Computed values

orthorhombic B4Mn5Sc2 (Fmmm); r2SCAN; reflectance (450 nm): 47 %; reflectance (550 nm): 49 %; reflectance (633 nm): 53 %; reflectance (650 nm): 53 %
orthorhombic Ir2PdY3 (Cmmm); r2SCAN; reflectance (450 nm): 37 %; reflectance (550 nm): 48 %; reflectance (633 nm): 60 %; reflectance (650 nm): 62 %